DFT results

Calculations on C4H5CdClN2O3 (space group P21/c) with r2SCAN+rVV10 yield a theoretical energy band gap of an isolated layer of 4.61 eV and a theoretical Eg,dir (monolayer) of 4.61 eV. Calculations on Y3NiSn2 (space group Pnma) with DFT-r2SCAN yield an E_hull of 5 meV/atom, a cohesive energy of 4.69 eV per atom, a calculated density of 6.11 g/cm^3 and a formation energy with SOC of -0.772 eV per atom. With DFT-r2SCAN, we obtain for L21 YPd2In a SC transition temperature (mu star = 0.10) of 1.9 K and a SC transition temperature (mu star = 0.16) of 0.88 K. With DFT-r2SCAN, we obtain for La2RhIrGe2 (space group Pmc2_1, No. 26) a 5d orbital population per La atom (occupied states) of 2.2, an occupied La 5d band center relative to the Fermi level of -2.66 eV, a 4f orbital population per La atom (occupied states) of 0.2, an occupied La 4f band center relative to the Fermi level of -1.92 eV, a 4d orbital population per Rh atom (occupied states) of 8.3 and an occupied Rh 4d band center relative to the Fermi level of -2.43 eV. With DFT-r2SCAN, we obtain for ScZr3Pt2 (space group Pmc21) a PDOS(EF) of scandium 3d orbitals per eV per atom of Sc of 0.47, a PDOS(EF) of zirconium 4d orbitals per eV per atom of Zr of 0.53 and a PDOS(EF) of platinum 5d orbitals per eV per atom of Pt of 0.12. Calculations on ZnSnAsP (space group R3m) (at 600 K) with DFT-r2SCAN yield a median phonon mean free path for heat conduction of 120 nm, a median group velocity vg of the heat carriers of 2.3 km/s and a median heat-carrier lifetime of 47 ps. Calculations on BiSb5Se6Te3 (space group Cm, No. 8) with DFT (LDA) (remark: doubtful: it includes the strain energy of another functional's geometry) yield a formation energy per atom of -0.19 eV per atom. Calculations on TlAuSe (space group Pmma, No. 51) with r2SCAN+rVV10 yield a shortest Au–Se distance of 2.44 Å and a shortest Tl–Au distance of 3.19 Å. With r2SCAN+rVV10 with HSE06 band edges, we obtain for a Na-for-Ba substitution (NaBa) in Ba3P2Se8 (space group P2_1/c, No. 14) (site 4e at 0.42 0.52 0.33) a (0/1-) level relative to the valence band maximum of 0.36 eV and a (0/1-) level's depth below the conduction band minimum of 1.67 eV. Calculations on In2Se3-tet/W0.5Mo0.5Te2 bilayer with HSE06 with r2SCAN's spin-orbit shift yield a theoretical band gap Eg of the bottom layer of 1.29 eV and a theoretical band gap Eg of the top layer of 1.50 eV. Calculations on CsDyO2 (space group P6_3/mmc, No. 194) with DFT-r2SCAN yield a formation energy per atom of -2.91 eV per atom. With DFT-r2SCAN, we obtain for Co2PdPt2 (space group C2/m) a bulk elastic modulus of 208 GPa. Calculations on interstitial B in Ag2BeSnTe4 (space group I-42m) with r2SCAN+rVV10 (remark: with the framework broken) yield an Eb of one added B atom of -2.43 eV. With DFT-r2SCAN, we obtain for ScPd8Cu2 (space group C2/m, No. 12) a real relative permittivity (n² − k²) at 633 nm of -7.9 and an imaginary part of the dielectric constant at a wavelength of 633 nm of 25. Calculations on Ca2HfZrO6 (space group P2_1/c, No. 14) with r2SCAN + spin-orbit coupling yield a valence-band spin-splitting energy of 0.00 meV, a valence-band linear Rashba/Dresselhaus spin-splitting coefficient of 0.00 eV Å, a conduction band spin-splitting energy of 0.00 meV and a CB spin-splitting coefficient α of 0.00 eV Å. Calculations on Al on Mg's site in MgBeSn2P4 (space group I-4) with DFT-HSE06 yield a (1+/0) level relative to the valence band maximum of 1.85 eV and a (1+/0) level's depth below the conduction band minimum of 0.03 eV. Calculations on holes in cubic SrSnO3 (space group Pm-3m) with r2SCAN + spin-orbit coupling yield a 300 K Seebeck coefficient when doped to 1e+18 carriers per cubic centimeter of 719 μV/K, a 300 K Seebeck coefficient when doped to 1e+19 carriers per cubic centimeter of 521 μV/K, a 300 K Seebeck coefficient when doped to 1e+20 carriers per cubic centimeter of 325 μV/K and a 300 K Seebeck coefficient when doped to 1e+21 carriers per cubic centimeter of 146 μV/K. With r2SCAN+U shifted to the HSE06 gap, we obtain for V5O12 (space group P1, No. 1) a long-wavelength refractive index of 2.52, an optical permittivity ε_opt of 6.35, a refractive index at 589 nm of 2.76, a birefringence in the long-wavelength limit of 0.175, a birefringence value (Δn) at λ = 589 nm of 0.196 and a lowest photon energy with direct absorption coefficient α_dir ≥ 1 μm⁻¹ of 2.33 eV. Calculations on Y2ZnGa2 (space group C2/m) with DFT-r2SCAN yield a magnetic moment of 0.11 μB/atom. Calculations on Cr2NiRh2 (space group C2/m, No. 12) with DFT-r2SCAN yield a CIE 1976 lightness of 87, an a* value of 0.00, a color parameter b* of 2 and a CIELAB chroma C* of 2. Calculations on Sc8Zr2LiZn (space group I4/mmm, No. 139) with MACE-MPA-0 (machine-learned potential) yield a wavenumber of the lowest-lying optical phonon at the Brillouin zone centre (negative if imaginary) of 76.16 cm^-1. Calculations on Fr3Rb2AuSb2 (space group R-3m, No. 166) with r2SCAN+rVV10 yield a conduction-band effective mass parallel to the ab plane of 0.19 mₑ and an electron effective mass along [001] of 0.16 mₑ. With r2SCAN+rVV10, we obtain for ZrSSe (space group P6_3mc, No. 186) (on the lattice of SnSSe) a directionally averaged hole effective mass (harmonic mean) of 0.383 mₑ, a Voigt–Reuss–Hill shear modulus of 21.59 GPa, an isotropic Young's modulus in the Voigt–Reuss–Hill (VRH) scheme of 53.84 GPa, an elastic modulus C11 of 125.0 GPa and an elastic modulus C12 of 26.58 GPa. Calculations on Ag3PdAuSn (space group P1) with DFT-r2SCAN (remark: doubtful) yield a ΔE_mix vs. C2 Ag4AuSn and C2 Pd4AuSn of -26.98 meV/atom. With DFT-HSE06, we obtain for Pb2DyUS6 (space group R3) (remark: 4f levels left out) a theoretical VBM–CBM gap of 2.18 eV. Calculations on Ba3Lu2UO9 (space group P-3m1, No. 164) with DFT-r2SCAN yield an E_hull of 0.0 meV/atom, a cohesive energy of 6.56 eV per atom, a calculated density of 7.89 g/cm^3 and a formation energy with SOC of -3.522 eV per atom. With DD-RSH-CAM, we obtain for a C-site vacancy (VC) in antifluorite Be2C (remark: further charges may be stable) a (2+/1+) level relative to the valence band maximum of 1.68 eV and a (2+/1+) level's depth below the conduction band minimum of 0.39 eV. With DFT-r2SCAN, we obtain for K2Ca2Ge2O7 (space group P-31m, No. 162) a 2p orbital population per O atom (occupied states) of 5.2 and an occupied O 2p band center relative to the valence band maximum of -1.40 eV. With DFT-HSE06, we obtain for ScGaBr4 (space group C2/m, No. 12) a theoretical minimum direct band gap of 2.00 eV and a theoretical SOC-corrected band gap of 1.98 eV. With DFT-r2SCAN, we obtain for Hf2ZrZn (space group P4/mmm) an absorptive part of the interband relative permittivity at 0.5 eV of 38, an absorptive part of the interband relative permittivity at 0.75 eV of 43, an absorptive part of the interband relative permittivity at 1 eV of 36, an absorptive part of the interband relative permittivity at 1.25 eV of 26, an absorptive part of the interband relative permittivity at 1.5 eV of 26 and an absorptive part of the interband relative permittivity at 2 eV of 23. Calculations on Ga2AlB3N2As4 (space group Cm) with DFT-PBEsol yield a wavenumber of the lowest-lying optical phonon at the Brillouin zone centre (negative if imaginary) of 58.46 cm^-1. With DFT-HSE06, we obtain for neutral As on the Ga site (AsGa) (site 2 of 4) in Ga8AsSb7 (space group P2, No. 3) (32-atom cell) a theoretical largest energy gap near the Fermi level of 0.257 eV and a theoretical E_gap (HOMO-LUMO) of 0.257 eV.